DFT results

LDA run on Nb5Pd4Au(110) (P4/mmm), d_slab = 3.9 Å (remark: doubtful: it includes the strain energy of another functional's geometry) finished: surface energy per unit area = 2.55 J/m^2
r2SCAN run on pyrochlore Bi2Sn2O7(331) (Fd-3m) (remark: may be polar) finished: surface energy per unit area = 1.07 J/m^2